{"formula": "ScAuSn (100) on OsAs2 (101)", "xc": "r²SCAN+rVV10 with HSE06 band edges", "valence-band edge of ScAuSn above that of OsAs2 [eV]": 0.56, "conduction-band edge of ScAuSn above that of OsAs2 [eV]": -0.54}